First-principles data

| Compound | Symmetry | Method | Remark | Result |
|---|---|---|---|---|
| Co$_{3}$Pd$_{2}$RuSi$_{3}$ | Amm2 | optB88-vdW | another spin order may be lower | net moment 2.16 μB/formula unit |
| Ta$_{5}$HfC$_{5}$ | C2/m | r²SCAN | - | magnetic moment 0.00 μB/formula unit |
| L12 Al$_{3}$Zr | - | r²SCAN | - | total magnetization per formula unit 0.00 μ_B |
| GaCo$_{3}$Ge$_{2}$ | P6/mmm | HSE03 | other calculations of this phase find no net moment | total magnetization per formula unit 1.28 μ_B |
| SrCaTi2O6 | Pbcm | r2SCAN+rVV10 | - | magnetic moment per formula unit 0.00 μB |
| Sc$_{3}$P$_{2}$Te | Immm | r²SCAN | - | magnetic moment 0.00 μB/formula unit |
| Fe$_{4}$PbAs$_{10}$O$_{22}$ | P$\bar{1}$ | r2SCAN+rVV10 | not the ground state | magnetic moment 20.00 μB per formula unit |
| Rh$_{2}$PuSi$_{2}$ | I4/mmm | r²SCAN | - | total spin moment 0.00 μB/formula unit |
| Cu3Au-type Ir$_{3}$Zr | - | r²SCAN | - | magnetic moment per formula unit 0.00 μB |
| SrB$_{12}$ | Fm$\bar{3}$m | GGA-PBE | - | total spin moment per formula unit 0.00 μB |
| Sr2FeO2Cl2 | I4/mmm | optB86b-vdW | another spin order may be lower | magnetic moment per formula unit 3.47 μB |
| Nb$_{4}$SrK$_{3}$O$_{12}$ | Im$\bar{3}$m | r²SCAN | - | magnetic moment 0.00 μB/formula unit |
| L21 InCu$_{2}$Tb | - | GGA-PBEsol | 4f moments left out | net moment 0.00 μB/formula unit |
| IrSr$_{2}$SiSe$_{6}$ | Cmmm | r²SCAN | - | total magnetic moment 0.00 μB/formula unit |
| Ga$_{4}$Ca$_{3}$O$_{9}$ | P$\bar{1}$ | HSE | - | total magnetic moment 0.00 μB per formula unit |
| Bi$_{2}$Na | P6/mmm | r2SCAN+rVV10 | - | total magnetization per formula unit 0.00 μ_B |
| GaRuCrV | F$\bar{4}$3m | OFR2 | doubtful | net magnetic moment 1.93 μB per formula unit |
| FeCaO$_{2}$ | P$\bar{4}$2$_{1}$m | r2SCAN+U | - | total magnetization 0.00 μB per formula unit |
| AlS | P63/mmc | r2SCAN+rVV10 | - | total spin moment 0.00 μB/formula unit |
| Al$_{2}$Ga$_{3}$Sc$_{4}$La$_{6}$BO$_{24}$ | I$\bar{4}$ | HSEsol | - | net magnetic moment 0.00 μB/formula unit |
| Sn$_{3}$Si$_{3}$Bi | P2$_{1}$/c | r²SCAN | - | total magnetization 0.00 μB per formula unit |
| Mg2IrAuSb2 | P-4m2 | r2SCAN+rVV10 | - | total magnetic moment 0.00 μB per formula unit |
| CoCu2 | I4/mmm | DFT-LDA | another spin order may be lower | magnetic moment 1.48 μB/formula unit |
| LaMg2ZnN3 | P63/mmc | r²SCAN | - | magnetic moment per formula unit 0.00 μB |